## beta-Ga2O3, substitutional S on the O site paired with substitutional Sn on the Ga site
HSE06 results
μ_spin(q = +3): 0 μ_B
μ_spin(q = +1): 0 μ_B

## monoclinic ZrO2, substitutional Ca on the Zr site paired with H at an interstitial site
HSE06 results
remark: the host may rearrange around Ca_Zr–H_i(+1)
μ_spin(q = +1): 0 μ_B

## corundum (Al2O3), substitutional Si on the Al site
HSE06 results
remark: some electrons of Si_Al(-2) may be the host's own
μ_spin(q = -2): 1 μ_B

## monoclinic HfO2, substitutional C on the O site paired with F at an interstitial site
HSE06 results
remark: C_O–F_i(+1) can rearrange into a lower defect; C_O–F_i can rearrange into a lower defect
μ_spin(q = +1): 2 μ_B